According to DFT-r2SCAN, PdSiTi (No. 189) has a unit cell volume of 132.8 Å³ and a number of formula units Z of 3. According to MACE-MPA-0 (machine-learned potential), GeRu4Si (No. 187) has a conventional cell volume (6 atoms) of 82.28 Å³. According to r2SCAN+rVV10, magnesium carbonate (No. 194) has a unit-cell volume of 112.9 Å³, a number of atoms in the cell of 10 and a volume per atom of 11.29 Å³. At the DFT-r2SCAN level, TaTe4 (P4/mcc) shows a cell volume V of 301.6 Å³ and a number of formula units Z of 2. At the DFT-r2SCAN level, Pt3SiSn2Ti3 (No. 156) shows a unit cell volume of 169.0 Å³ and a number of formula units Z of 1. At the MS2 level, rock-salt calcium monosulfide (No. 225) shows a volume of the unit cell of 184.1 Å³ and a number of atoms in the cell of 8. According to DFT-PBE, Mg5Se6Zn (No. 65) has a unit cell volume (Z = 2) of 497.6 Å³ and a volume per atom of 20.73 Å³. According to r2SCAN+rVV10, Ba5In4Sb6 (Pmmn) has a unit cell volume (60 atoms) of 2199 Å³. At the PET-OMat-S (machine-learned potential) level, AgTl (P4/mmm) (remark: doubtful: it relaxed to a cell whose proportions differ from the given one's by over 8%) shows a unit cell volume (Z = 1) of 47.59 Å³. According to DFT-HSE06, barium zirconium borate (No. 167) has a cell volume V (hexagonal axes) of 791.4 Å³ and a number of formula units Z of 6. At the DFT-r2SCAN level, Bi7GaO48V8Zn16 (No. 1) shows a volume of the conventional unit cell of 1035 Å³, a number of formula units Z of 1 and a volume per atom of 12.94 Å³. At the PET-OMATPES (a learned potential that was trained on r2SCAN), at its own relaxed structure and not DFT's level, molybdenum hemicarbide (No. 60) shows a unit cell volume (Z = 4) of 149.2 Å³. At the GAM level, Ga4NP2As (Pm) shows a unit cell volume of 155.1 Å³ and a number of formula units Z of 1. According to DFT-r2SCAN, Hf2TaWN2 (P4mm) has a cell volume (Z = 1) of 86.26 Å³ and a volume per atom of 14.38 Å³. According to vdW-DF3-opt1, C2CaCu (No. 38) has a cell volume of 101.7 Å³ and a number of formula units Z of 2. At the optB88-vdW level, BiCuSeO (P4/nmm) shows a volume of the conventional unit cell (8 atoms) of 143.9 Å³. According to BEEF-vdW, Mo3Ni4Se16W (No. 5) has a volume of the conventional unit cell of 958.5 Å³ and a number of formula units Z of 2. At the r2SCAN+D3(BJ) level, I2OS (No. 11) shows a cell volume V (8 atoms) of 245.0 Å³. According to DFT-r2SCAN, AgLaMn2O9Sr3 (No. 150) has a volume of the unit cell of 633.6 Å³ and a number of atoms in the cell of 48. According to DFT-PBE, elemental tantalum (No. 229) has a volume of the conventional unit cell (2 atoms) of 36.39 Å³. At the DFT-PBEsol level, cobalt monotelluride (No. 194) shows a unit cell volume of 66.84 Å³ and a number of formula units Z of 2. According to HSE06+D3, ClScSe (No. 59) has a volume of the conventional unit cell (Z = 2) of 152.1 Å³. At the r2SCAN+D3 level, HoMnO3 (P63cm) shows a conventional cell volume (Z = 6) of 362.7 Å³. According to DFT-HSE06, AsGaInP (No. 160) has a cell volume (hexagonal axes) of 583.8 Å³ and a number of formula units Z of 6.